compound, symmetry, case, method, remark, result
Ba2Pd3P, Pmm2, -, r2SCAN, -, average Bader charge of Ba 1.30 e; average Bader charge of Pd -0.63 e; average Bader charge of P -0.71 e
CuSn(PO4)2, P21/m, -, HSE06, -, calculated direct band gap 4.32 eV; calculated Eg (with SOC) 4.30 eV
Li2CdPb, F-43m, -, r2SCAN, -, G 16.2 GPa; modulus of elasticity 42.4 GPa; Poisson's ratio 0.31; mass density 6.69 g cm⁻³; inverse volume compressibility 36.4 GPa; elastic anisotropy index Aᵁ 6.7
RbSrVF6, Imma, -, r2SCAN+U, -, EFG Vzz (Rb) 3.81 ×10²¹ V/m²; ηQ(Rb) 0.32; Rb quadrupolar coupling constant CQ (absolute value) 12.3 MHz; highest NQR transition frequency for Rb 6.24 MHz; EFG Vzz (Sr) -7.72 ×10²¹ V/m²; ηQ(Sr) 0.82
ludwigite-type Ni2CrO2(BO3), -, -, r2SCAN+U and HSE06, -, high-frequency dielectric constant 4.18; lattice contribution to the static dielectric constant 4.18; real part of the refractive index 2.04; birefringence δ 0.058; optical reflectivity at photon energies below Eg 0.118; αe 10.3 Å³ per formula unit
Pd2MnGa, I4/mmm, -, r2SCAN, -, Mn quadrupolar coupling constant CQ (absolute value) 2.90 MHz; highest NQR transition frequency for Mn 0.871 MHz; EFG Vzz (Ga) 0.60 ×10²¹ V/m²; Ga quadrupolar coupling constant CQ (absolute value) 2.46 MHz; highest NQR transition frequency for Ga 1.23 MHz
Y2IrSb, Amm2, -, r2SCAN, -, real part of the dielectric constant at a wavelength of 633 nm 8.7; imaginary permittivity ε″ at 633 nm 18
Na3Pa2NpTe6, C2/m, -, HSE06, -, calculated band gap 0.00 eV
hexagonal Ru(0001)/hexagonal AcCl3(11-20) interface, -, -, r2SCAN+rVV10, -, shortest nearest-neighbor distance across the interface 2.45 angstrom; interface dipole barrier 0.76 eV
R-3m KDyS2(0001) on Pn-3m SiC2N4(100), -, -, r2SCAN+rVV10 with HSE06 band edges, 4f levels left out, ΔEv (film relative to the substrate) 3.18 eV; ΔEc (film relative to the substrate) 0.780 eV
TiNiCu2, P21/m, "(010) surface, 5.6 Å film", LDA, doubtful: it includes the strain energy of another functional's geometry, surface energy per unit area 2.24 J m⁻²
CsCl-type YbAg, -, "(100)-oriented surface, terminated by Yb over Ag", r2SCAN, -, workfunction 3.17 eV
MoCo3SiGe3, P1, at 2.5 GPa, PBEsol, -, atomic volume 12.6 Å³ per atom
La2N2Se, C2/c, -, r2SCAN + spin-orbit coupling, "The undoped crystal's own electrons and holes change the coefficient by 10 μV/K or more up to 10¹⁹ per cm³ at 900 K, and the second set's often at heavier doping and lower temperature too. Those values hang on the gap, and on giving electrons and holes the same relaxation time. r2SCAN usually makes a gap too narrow. HSE06 gives these bands a gap of 1.28 eV", "σ/τ (undoped, best-conducting axis, 600 K) 0.0037 ×10¹⁸ per Ω m s; σ/τ (undoped, best-conducting axis, 900 K) 0.13 ×10¹⁸ per Ω m s; intrinsic conductivity per relaxation time σ/τ at 600 K along the second most conductive axis 0.0022 ×10¹⁸ per Ω m s; intrinsic conductivity per relaxation time σ/τ at 900 K along the second most conductive axis 0.065 ×10¹⁸ per Ω m s; smallest principal value of intrinsic σ/τ at 600 K 0.0010 ×10¹⁸ per Ω m s; smallest principal value of intrinsic σ/τ at 900 K 0.029 ×10¹⁸ per Ω m s"
TaW4Mo, P-3m1, -, r2SCAN, -, atomic volume 16.1 Å³ per atom
MgFeGaO4, Imma, -, r2SCAN+U, -, "mh* (∥ a) 0.69 m_e; m*h,b 27 m_e"
BiN2F5, Immm, -, r2SCAN+rVV10, -, "m*h,b 3.8 m_e"
La1.5Lu0.5O3, Ia-3, random solid solution, r2SCAN, -, E_f -3.69 eV atom⁻¹
ordered Sn0.125Ge0.875Te, R3m, "(01-15)-oriented surface, terminated by 4 Ge over 4 Te, from the bulk band edges", HSE06, -, E_vac − E_VBM 4.38 eV
Ti5Ga2N, I4/mmm, -, r2SCAN, -, E_f -0.78 eV atom⁻¹
RuRhP, F-43m, -, r2SCAN, -, R at λ = 450 nm 49 %; R at λ = 550 nm 48 %; R at λ = 633 nm 52 %; R at λ = 650 nm 53 %
Li2ZnGe, F-43m, -, r2SCAN, -, average QTAIM atomic volume of Li 3.5 Å³; average QTAIM atomic volume of Zn 19.3 Å³; average QTAIM atomic volume of Ge 30.4 Å³
Sr6MnO8, Fm-3m, -, "r2SCAN (on a learned potential's structures, which DFT didn't relax again where its forces were small, with any size correction from that potential's own relaxations)", here with no correction for the supercell's size, Em(V_O) along the lowest-barrier path 0.93 eV
ordered Pd4Te0.5S0.5, P-4, -2.4% biaxial strain in the (001) plane, r2SCAN+SOC, -, atomic volume 15.9 Å³ per atom
ordered Cs0.5Rb0.5Sc3In3NO2F20, Pm, -, r2SCAN, -, mass density 4.06 g cm⁻³; energy relative to competing phases 9 meV atom⁻¹
ZrTa2Te6, C2/m, -, r2SCAN+rVV10, -, EFG Vzz (Zr) -5.92 ×10²¹ V/m²; ηQ(Zr) 0.47; Zr quadrupolar coupling constant CQ (absolute value) 25.2 MHz; highest NQR transition frequency for Zr 7.28 MHz; EFG Vzz (Ta) -18.3 ×10²¹ V/m²; ηQ(Ta) 0.26
MAX-phase Ti2AlN(0001)/cubic InAs(111)A interface, -, -, r2SCAN+rVV10, this method failed a lab check: work of separation, work of separation 3.44 J m⁻²
Si2H2S3, Pnma, P replacing S (P_S), "r2SCAN+rVV10, against HSE06's band edges", -, donor ionization energy 2.67 eV; acceptor ionization energy 2.36 eV; depth of the deepest CTL from the closest band edge 2.17 eV; acceptor-related emission peak energy 1.93 eV; classical capture barrier 2.19 eV
Hf2VSe6, C2/m, -, r2SCAN+rVV10, -, "relative change in magnetic moment per unit volumetric strain, (dM/M)/(dV/V) -0.12; inverse volume compressibility 26.6 GPa"
Rb2DyYSe4, P2/m, -, r2SCAN+rVV10, -, Rb 4p electron count per atom (filled states) 6.0; centroid of the occupied Rb 4p PDOS (E_VBM = 0) -10.51 eV; Dy 5d electron count per atom (filled states) 1.8; Y 4d electron count per atom (filled states) 1.7; Se 4p electron count per atom (filled states) 4.9; centroid of the occupied Se 4p PDOS (E_VBM = 0) -1.53 eV
Rh3Te2, Cmcm, -, r2SCAN, -, G 56 GPa; modulus of elasticity 151 GPa
SnPt4S7Se3, P3m1, "Bi substituting for Pt (site 3 of 4), 1 in 12", r2SCAN+D3(BJ), -, cell parameter a 3.638 angstrom; lattice parameter c 27.11 angstrom; average distance from the dopant site to its 6 nearest neighbors 2.684 angstrom; relative change in volume per atom 3.102 %